First-principles data

ordered Cs0.4Rb0.6Br (#12), rubidium interstitial (Rb_i), in the growth limit that most favours this defect
functional: r2SCAN+rVV10 with HSE06 band edges
E_form (E_F at midgap): -0.97 eV

CaC2 (I4/mmm), interstitial H, in the growth that favours it most
functional: r2SCAN with HSE06 band edges
E_form (E_F at midgap): 0.15 eV

BiMgVO5 (#14), nitrogen substitutional on oxygen (N_O), 4e site at (0.3, 0.57, 0.83), most favorable growth conditions for the defect
functional: r2SCAN with HSE06 band edges
E_form (E_F at midgap): 3.04 eV

BiSbTe3 (#160), tin substitutional on bismuth (SnBi), in the growth limit that most favours this defect
functional: r2SCAN+rVV10 with HSE06 band edges
E_form (E_F at midgap): -0.07 eV

orthorhombic yttrium tungstate, zirconium substitutional on yttrium (ZrY), in the growth limit that most favours this defect
functional: r2SCAN with HSE06 band edges
E_form (E_F at midgap): -0.13 eV

Ag2GeTeS2 (#44), fluorine substitutional on sulfur (FS), in the growth limit that most favours this defect
functional: r2SCAN+rVV10 with HSE06 band edges
E_form (E_F at midgap): 1.05 eV

Ga4SbAs3 (P-43m), Mg on Ga's site, in the growth that favours it most
functional: r2SCAN+rVV10 with HSE06 band edges
E_form (E_F at midgap): 0.62 eV

NaErS2 (R-3m), N on S's site, in the growth that favours it most
functional: r2SCAN with HSE06 band edges
E_form (E_F at midgap): 1.44 eV

AgMg2AlSe4 (I-42m), Mg vacancy, in the growth that favours it most
functional: r2SCAN+rVV10 with HSE06 band edges
remark: further charges may be stable
E_form (E_F at midgap): 1.34 eV

Mg2HgCdS4 (#121), cadmium vacancy (VCd), in the growth limit that most favours this defect
functional: r2SCAN with HSE06 band edges
remark: further charges may be stable
E_form (E_F at midgap): 2.15 eV

cubic Hf3N4 (I-43d), Si on N's site, in equilibrium with the phases into which the crystal would decompose
functional: r2SCAN with HSE06 band edges
E_form (E_F at midgap): 10.07 eV

BaB2Se6 (Cmce), F on Se's site, site 16g at 0.21 0.19 0.59, in the growth that favours it most
functional: r2SCAN with HSE06 band edges
E_form (E_F at midgap): 1.05 eV

AgHg2AlS4 (#121), nickel substitutional on aluminum (NiAl), in the growth limit that most favours this defect
functional: r2SCAN with HSE06 band edges
remark: further charges may be stable
E_form (E_F at midgap): 0.75 eV

BaYAgSe3 (#63), iron substitutional on yttrium (FeY), in the growth limit that most favours this defect
functional: r2SCAN+rVV10 with HSE06 band edges
E_form (E_F at midgap): 1.05 eV

Ba2NH (barium nitride hydride) (#166), nitrogen vacancy (VN), in the growth limit that most favours this defect
functional: r2SCAN with HSE06 band edges
remark: further charges may be stable
E_form (E_F at midgap): -0.55 eV

Cu2AlBSe4 (#82), selenium vacancy (VSe), in the growth limit that most favours this defect
functional: r2SCAN with HSE06 band edges
E_form (E_F at midgap): 2.59 eV

Ti2FePtSb2 (I-42d), Sn on Sb's site, in the growth that favours it most
functional: r2SCAN with HSE06 band edges
E_form (E_F at midgap): 0.11 eV

LiNb3O8 (lithium triniobate) (#63), hydrogen interstitial defect (H_i), in the growth limit that most favours this defect
functional: r2SCAN with HSE06 band edges
remark: further charges may be stable
E_form (E_F at midgap): -0.68 eV

wurtzite ZnO (P63mc), B on Zn's site, in the growth that favours it most
functional: r2SCAN with HSE06 band edges
remark: further charges may be stable
E_form (E_F at midgap): -0.25 eV

Cu2CdSnSe2S2 (#5), cobalt substitutional on tin (CoSn), in the growth limit that most favours this defect
functional: r2SCAN with HSE06 band edges
E_form (E_F at midgap): 1.07 eV

Zr(PO4)F (C2/c), O vacancy, site 8f at 0.16 0.01 0.41, in the growth that favours it most
functional: r2SCAN with HSE06 band edges
E_form (E_F at midgap): 1.21 eV

Pb4ZrTi3O12 (PZT 25/75) (#107), antisite zirconium on the titanium sublattice (ZrTi), 2a site (0, 0, 0.77), most favorable growth conditions for the defect
functional: r2SCAN with HSE06 band edges
E_form (E_F at midgap): 0.00 eV

Ag4CdSi2S7 (#9), lithium substitutional on cadmium (LiCd), in the growth limit that most favours this defect
functional: r2SCAN with HSE06 band edges
E_form (E_F at midgap): -0.43 eV

Ag2Al2TeSe3 (C2), N on Te's site, in the growth that favours it most
functional: r2SCAN+rVV10 with HSE06 band edges
E_form (E_F at midgap): 2.26 eV

Sc2Se2S (#12), nitrogen substitutional on selenium (NSe), in the growth limit that most favours this defect
functional: r2SCAN with HSE06 band edges
E_form (E_F at midgap): 1.50 eV

t-zirconium dioxide, strontium substitutional on zirconium (SrZr), in the growth limit that most favours this defect
functional: r2SCAN with HSE06 band edges
remark: further charges may be stable
E_form (E_F at midgap): 1.23 eV

La2NBr2F (#72), fluorine vacancy (VF), in the growth limit that most favours this defect
functional: r2SCAN with HSE06 band edges
E_form (E_F at midgap): -0.38 eV

chalcopyrite silver aluminium selenide, silicon substitutional on aluminum (SiAl), in the growth limit that most favours this defect
functional: r2SCAN with HSE06 band edges
E_form (E_F at midgap): 0.54 eV

Cu2HgSnSeS3 (Cm), Co on Sn's site, in the growth that favours it most
functional: r2SCAN with HSE06 band edges
E_form (E_F at midgap): 0.99 eV

ordered Mg0.5Zn0.5O (#26), aluminum substitutional on zinc (AlZn), in the growth limit that most favours this defect
functional: r2SCAN with HSE06 band edges
remark: further charges may be stable
E_form (E_F at midgap): -0.92 eV

LuBiO3 (#15), hydrogen interstitial defect (H_i), in the growth limit that most favours this defect
functional: r2SCAN with HSE06 band edges
E_form (E_F at midgap): 0.39 eV

Sr2(CN2)Cl2 (#12), oxygen substitutional on nitrogen (ON), in the growth limit that most favours this defect
functional: r2SCAN with HSE06 band edges
remark: further charges may be stable
E_form (E_F at midgap): 1.60 eV